First-principles data

1. SrAl2SiO3N2 in P212121: r2SCAN shifted to the HSE06 gap zero-frequency electronic refractive index 1.78, ion-clamped dielectric constant 3.17, refractive index n (λ = 589 nm) 1.80, static electronic birefringence 0.011, birefringence (λ = 589 nm) 0.011, Abbe number (νd) 51
2. CsKCN₂ in Cm, No. 8: r2SCAN shifted to the HSE06 gap zero-frequency electronic refractive index 1.73, ion-clamped dielectric constant 3.00, refractive index n (λ = 589 nm) 1.77, static electronic birefringence 0.370, birefringence (λ = 589 nm) 0.413, Abbe number (νd) 27
3. SrBeGeO₄ in I4̄, No. 82: r2SCAN shifted to the HSE06 gap zero-frequency electronic refractive index 1.68, ion-clamped dielectric constant 2.82, refractive index n (λ = 589 nm) 1.69, static electronic birefringence 0.013, birefringence (λ = 589 nm) 0.013, Abbe number (νd) 59
4. Ba₂PrInSe₅ (barium praseodymium indium selenide) in Cmc2₁, No. 36: r2SCAN+rVV10 shifted to the HSE06 gap zero-frequency electronic refractive index 2.50, ion-clamped dielectric constant 6.23, refractive index n (λ = 589 nm) 2.77, static electronic birefringence 0.073, birefringence (λ = 589 nm) 0.167, lowest photon energy with direct absorption coefficient α_dir ≥ 1 μm⁻¹ 2.06 eV
5. CaLaCrMoO₆ in Pc, No. 7: r2SCAN+U shifted to the HSE06 gap zero-frequency electronic refractive index 2.35, ion-clamped dielectric constant 5.53, refractive index n (λ = 589 nm) 1.90, static electronic birefringence 0.091, birefringence (λ = 589 nm) 0.329, lowest photon energy with direct absorption coefficient α_dir ≥ 1 μm⁻¹ 1.76 eV
6. RbDySnCl6 in P312: r2SCAN+rVV10 shifted to the HSE06 gap zero-frequency electronic refractive index 1.78, ion-clamped dielectric constant 3.18, refractive index n (λ = 589 nm) 1.83, static electronic birefringence 0.055, birefringence (λ = 589 nm) 0.064, Abbe number (νd) 23
7. dicalcium ferrite in Fmmm, No. 69: r2SCAN+U shifted to the HSE06 gap zero-frequency electronic refractive index 2.02, ion-clamped dielectric constant 4.09, refractive index n (λ = 589 nm) 2.09, static electronic birefringence 0.080, birefringence (λ = 589 nm) 0.093, Abbe number (νd) 19
8. Pb₂(PO₄)I in P2₁/c, No. 14: r2SCAN shifted to the HSE06 gap + spin-orbit coupling zero-frequency electronic refractive index 2.16, ion-clamped dielectric constant 4.67, refractive index n (λ = 589 nm) 2.28, static electronic birefringence 0.121, birefringence (λ = 589 nm) 0.163, Abbe number (νd) 13